Q: What does r2SCAN give for TmFe6Sn6 (P6/mmm)?
A: The sizes of spin moments without 4f moments (with spin-orbit coupling, Fe) is 2.72 μB.

Q: What does r2SCAN+rVV10 give for P63/mmc Mo2GaC(0001) on I-42d MgGeP2(110) (remark: this method failed a lab check: work of separation)?
A: The work of separation is 3.44 J/m².

Q: What does r2SCAN+rVV10 give for non-crystalline Ge<sub>0.37</sub>As<sub>0.3</sub>S<sub>0.33</sub> (remark: a learned potential made the glass)?
A: The density is 4.121 g/cm³, the Young's modulus is 38.388 GPa, the mean coordination is 3.020, the mean bond length is 2.392 Å and the formation energy is -0.070 eV/atom.

Q: What does r2SCAN give for HfTa2Si2 (P4/mbm)?
A: The volume is 16.2 Å³/atom.

Task: estimate the r2SCAN+rVV10 result for Na<sub>2</sub>CdS<sub>2</sub> (Ibam).
Answer: net magnetic moment 0.00 μB/atom

Task: estimate the r2SCAN result for La<sub>7</sub>Rh<sub>5</sub> (Cm).
Answer: volume 27.6 Å³/atom

Task: estimate the r2SCAN+rVV10 result for C<sub>4</sub>H<sub>8</sub>Cl<sub>2</sub>GeO<sub>2</sub> (C2/c).
Answer: density 2.06 g/cm³

Q: What does r2SCAN+rVV10 give for AgCuAs2Se4 (Fmm2)?
A: The colour CIELAB (L*) is 80, the colour CIELAB (a*) is 2, the colour CIELAB (b*) is 8 and the colour CIELAB (C*) is 8.

Task: estimate the r2SCAN result for a film of Ag on AlP(110).
Answer: interface energy 1.07 J/m²

Q: What does r2SCAN give for Hf<sub>2</sub>NiRh<sub>5</sub> (Pbam)?
A: The absorption of a small sphere in water (400 to 700 nm) is 11 μm²/μm³ and the absorption of a small sphere in water (700 to 1350 nm) is 4.2 μm²/μm³.

Task: estimate the r2SCAN+rVV10 result for Ag<sub>2</sub>MgSiS<sub>4</sub> (I-42m).
Answer: volume 21.4 Å³/atom

Task: estimate the r2SCAN+rVV10 result for Tl<sub>2</sub>GeO<sub>3</sub> (Cmc2<sub>1</sub>).
Answer: calculated band gap 2.75 eV

Task: estimate the HSE06 result for melilite-type Ca<sub>2</sub>ZnGe<sub>2</sub>O<sub>7</sub>.
Answer: net magnetic moment 0.00 μB/atom

Task: estimate the r2SCAN result for Ba4Ta2WO12 (R3m) (remark: signs depend on the cell's orientation).
Answer: piezoelectric stress coefficient (e15) -0.30 C/m², piezoelectric stress coefficient (e22) -0.16 C/m², piezoelectric stress coefficient (e31) -0.20 C/m² and piezoelectric stress coefficient (e33) -0.17 C/m²

Task: estimate the r2SCAN result for CeAg2TeO6 (R-3).
Answer: volume 13.3 Å³/atom

Task: estimate the r2SCAN with HSE06 band edges result for C<sub>P</sub> in gamma-MnP<sub>4</sub> (position 4a, x/a = 0.29, y/b = 0.06, z/c = 0.52).
Answer: unpaired electrons (charge 0) 1 and unpaired electrons (charge -1) 0.00